Calculated properties

| Compound | Space group | Case | Method | Free-carrier plasma energy [eV] |
|---|---|---|---|---|
| CaMg7B2 | P3m1 | wavelength: 633, thickness: 10 | PBEsol, from the optical spectrum | 5.02 |